Computed values

hexagonal MnSn (P6/mmm) by r²SCAN → Fermi-level DOS including spin-orbit effects 0.41 per eV per atom
tetragonal Ni8PtSi4B2 (I-42m) by r²SCAN → Fermi-level DOS including spin-orbit effects 0.33 per eV per atom, cohesive energy Ec including the spin-orbit interaction 5.34 eV per atom
monoclinic Mg2Sn9O13 (C2/m) by r²SCAN → Fermi-level DOS including spin-orbit effects 0.04 per eV per atom
Nb2AuSn (I4/mmm) by r²SCAN → Fermi-level DOS including spin-orbit effects 0.30 per eV per atom
PdAu4Zn (C2/m) by r²SCAN → Fermi-level DOS including spin-orbit effects 0.32 per eV per atom
orthorhombic Nb14IrGa (Cmmm) by r²SCAN → Fermi-level DOS including spin-orbit effects 0.82 per eV per atom
tetragonal Fe2Ni9Sn (P4/mmm) by r²SCAN → Fermi-level DOS including spin-orbit effects 0.56 per eV per atom
trigonal LiPaPt2P2 (P-3m1) by r²SCAN → Fermi-level DOS including spin-orbit effects 0.37 per eV per atom